DFT results

Compound & Symmetry & Method & Result \\
\hline
Co3Y2P4 & P-4m2 & r2SCAN & unit cell volume 133.8 Å³; number of formula units Z 1 \\
rhodium monoboride & Immm & vdW-DF-C09 & unit cell volume (Z = 4) 84.87 Å³; volume per atom 10.61 Å³ \\